Computed values

crystal & space group & theory & result \\
\hline
cubic InHf3C & Pm-3m & r2SCAN+rVV10 & unit cell volume 90.30 Å³; number of atoms in the cell 5 \\
tetragonal Zr3Ba3O6N2 & P4/mmm & r²SCAN & unit cell volume 225.8 Å³; number of atoms in the cell 14 \\
δ-GaSe & - & CHGNet 0.3.0+D3(BJ) (machine-learned potential) & volume of the conventional unit cell (Z = 8) 381.3 Å³; volume per atom 23.83 Å³ \\
Sr2Fe3O3S2 & Pbam & r²SCAN & unit cell volume (20 atoms) 297.6 Å³ \\
HfZr2TiS8 & P2 & PET-MAD-S 1.6+D3(BJ) (machine-learned potential) & cell volume V 260.3 Å³; number of atoms in the cell 12; volume per atom 21.69 Å³ \\
scheelite-type ReAgO4 & - & r2SCANh & volume of the unit cell 334.8 Å³; number of formula units Z 4; volume per atom 13.95 Å³ \\
YF3 & P63/mmc & GGA-PBEsol & cell volume 91.10 Å³; number of atoms in the cell 8 \\
rhombohedral Cr3TiO6 & R3 & GGA-PBE & unit cell volume (hexagonal axes, 30 atoms) 299.5 Å³; volume per atom 9.982 Å³ \\
orthorhombic NiMnAs & Pnma & r²SCAN & unit-cell volume 166.3 Å³; number of atoms in the cell 12 \\
rhombohedral SnGeSTe & R3m & rev-vdW-DF2 & unit-cell volume (hexagonal axes, 12 atoms) 329.8 Å³ \\
rhombohedral BiAgTe2 & R-3m & r2SCAN+rVV10 & unit cell volume (hexagonal axes) 348.4 Å³; number of formula units Z 3 \\
cubic perovskite NbKO3 & - & optB88-vdW & unit-cell volume 65.14 Å³; number of formula units Z 1; volume per atom 13.03 Å³ \\
GeSi2 & P3m1 & GGA-PBEsol & cell volume V (6 atoms) 126.0 Å³ \\
orthorhombic WTiSi & Pnma & r²SCAN & unit cell volume 182.0 Å³; number of formula units Z 4 \\
trigonal Al2Nb3Ti3C4 & P-3m1 & rev-vdW-DF2 & cell volume V (Z = 1) 157.3 Å³; volume per atom 13.11 Å³ \\
Al2S3 & C2/m & GGA-PBEsol & unit cell volume 372.0 Å³; number of formula units Z 4 \\